DFT results

crystal, space group, functional, unit-cell volume [Å³], number of formula units Z, volume per atom [Å³]
Mg2Zn3S4Se, I-4m2, r2SCAN, 427.8, 2, 21.39